Calculations on Ba2LaAg5S6 [C2/m] with GW (G0W0 from r²SCAN) yield a Z_VBM of 0.76 and a quasiparticle weight at the conduction band minimum of 0.80.

With GW (G0W0 from r²SCAN), we obtain for TlCuZrS3 [Cmcm] a Z_VBM of 0.72 and a quasiparticle weight at the conduction band minimum of 0.75.